Computed values

r2SCAN meta-GGA gives V3WS6 in P6322 an average atomic basin volume of tungsten from Bader analysis of 13.9 Å^3, an average atomic basin volume of vanadium from Bader analysis of 9.4 Å^3 and an average atomic basin volume of sulfur from Bader analysis of 19.9 Å^3.
r²SCAN+U gives rhombohedral Ni2ScTaO6 in R3, rhombohedral an ab-plane hole mass of 4.4 m_0 and a hole eff. mass (c direction) of 2.9 m_0.
DFT (PBEsol) gives cubic MgY3O in Pm-3m, cubic a lowest ω_opt(Γ) (< 0 if imaginary) of 128.5 cm-1, an electron-phonon coupling parameter of 0.286 and an electron mean free path at 300 K of 6.605 nm.
r²SCAN+rVV10 with HSE06 band edges gives a W(100) contact to monolayer ZrNCl (remark: this method failed a lab check: a barrier's change between two contacts, against spectra) an n-SBH of -0.188 eV and a p-SBH of 3.069 eV.
r2SCAN meta-GGA predicts that trigonal zinc(II) selenide in P3m1, trigonal has a density of 5.270 g/cm3, a mean NN distance of 2.453 Å, a unit cell dimension a of 4.003 Å, a lattice parameter c of 26.22 Å and a mean distance between the selenium site and the 4 closest atoms of 2.454 Å. Experiment gives ZnSe (F-43m) a density of 5.27 g/cm³ (Irtran 4).
HISS gives Sc2YAl2N5 in R3m (+1.5% biaxial strain in the (0001) plane) a V/N of 10.9 Å³/atom.
HSE06 hybrid DFT gives a film with its surfaces parallel to the (110) planes of MoPtPd (about 11 Å thick, orientation given in the ordered crystal's axes, with gold in place of the outermost palladium) an electronic DOS in a window of about ±0.2 eV centered on the Fermi energy of 0.468 states/eV per atom.
r2SCAN meta-GGA predicts that hexagonal AgRhSe2 in P6_3/mmc, hexagonal has an electron density-of-states effective mass of 0.86 m_0, a 300 K effective density of conduction-band states N_C of 2e+19 per cm³, an energy separation between the two lowest conduction bands of 1.07 eV, a hole mass of 1.8 m_0, a hole density-of-states effective mass of 5.3 m_0 and a 300 K effective density of valence-band states N_V of 3.1e+20 per cm³.
r2SCAN meta-GGA predicts that rhombohedral RbIrS2 in R3m, rhombohedral has a m_e* in the ab plane of 0.39 m_0 and an electron effective mass along [001] of 0.81 m_0.
r2SCAN meta-GGA gives tetragonal Ir3ZnGa2 in P4/mmm, tetragonal a CIE L* of 73, a CIELAB a* of 0.00, a yellowness (b*) of 1 and a CIELAB chroma of 1.
r2SCAN meta-GGA predicts that monoclinic La7Y5 in C2/m, monoclinic has a V/N of 36.2 Å³/atom.
r2SCAN meta-GGA gives trigonal BaAs2O6 in P-31m, trigonal an E_form of -1.91 eV per atom.